Simulation summary

Li3Hg2PtO6 in C2/m
functional: r2SCAN
volume of the unit cell (24 atoms): 277.4 Å³
volume per atom: 11.56 Å³

CrSi2 in Fddd
functional: r2SCAN
unit cell volume (24 atoms): 277.5 Å³
volume per atom: 11.56 Å³